formula, space group, method, result
In2Ga2AlAs5, Imm2, r2SCAN+D3(BJ)-ATM, volume of the conventional unit cell 492.6 Å³; number of formula units Z 2
CoWO3F2, Cmcm, PBE+U, unit cell volume 373.8 Å³; number of atoms in the cell 28